r2SCAN+rVV10 run on (0001)-oriented trigonal HgAsO3 surface (P-31m) finished: surface ionisation potential from a semi-local functional = 6.44 eV, surface EA (semi-local DFT) = 4.56 eV
r2SCAN+rVV10 run on CuGaGe2P4 (I-4) finished: ρ_calc = 4.35 g cm⁻³, E_hull (compound itself excluded from the hull) = -13 meV/atom, atomization energy per atom = 3.93 eV per atom